Computed values

When GeSi3Sn [Imm2] is calculated with PBEsol, the cell volume V is 461.8 Å³ and the number of formula units Z is 4. We ran r2SCAN+U on Mg11Mn2O13 [Immm] and found that its cell volume (52 atoms) is 497.6 Å³ and its volume per atom is 9.570 Å³. When LuTi2Mn3 [P4/mmm] is calculated with r2SCAN (remark: doubtful), the unit cell volume (6 atoms) is 103.4 Å³ and the volume per atom is 17.23 Å³. When Ba3NiSi [P-6m2] is calculated with r2SCAN+rVV10, the cell volume is 194.2 Å³ and the number of formula units Z is 1. When Na2Y2B2TeO10 [P21/c] is calculated with r2SCAN, the volume of the conventional unit cell is 410.0 Å³, the number of atoms in the cell is 34 and the volume per atom is 12.06 Å³. We ran r2SCAN+rVV10 on TeO2 [Pbcn] and found that its volume of the conventional unit cell is 201.4 Å³, its number of formula units Z is 4 and its volume per atom is 16.78 Å³. We ran PET-OMat-S (machine-learned potential) on AlGaIn4N10Sc4 [Pm] and found that its cell volume is 233.1 Å³, its number of formula units Z is 1 and its volume per atom is 11.65 Å³. When Au4BaSn [F-43m] is calculated with PBEsol, the cell volume V (Z = 4) is 520.4 Å³. When Pb5ZnS5Te [Cm] is calculated with HSE06, the unit cell volume is 674.5 Å³ and the number of atoms in the cell is 24. When B6Co2Lu [Immm] is calculated with r2SCAN, the volume of the unit cell (18 atoms) is 154.4 Å³. When SnCdS2 [C2] is calculated with optB88-vdW, the volume of the unit cell is 207.3 Å³ and the number of atoms in the cell is 8. We ran r2SCAN on CGaY2 [R-3m] and found that its unit cell volume (hexagonal axes, 12 atoms) is 255.3 Å³. We ran r2SCAN on calcium zirconate (CaZrO3) [Cmcm] and found that its unit cell volume (40 atoms) is 523.6 Å³. When zirconium triselenide (ZrSe3) [P21/m] is calculated with optB86b-vdW, the unit cell volume is 190.6 Å³ and the number of atoms in the cell is 8. We ran PBEsol on tin carbide (SnC) [R3m] and found that its volume of the unit cell (hexagonal axes, 174 atoms) is 2771 Å³ and its volume per atom is 15.93 Å³. We ran r2SCAN+U on CuO4VZn [C2221] and found that its unit cell volume (Z = 4) is 384.4 Å³.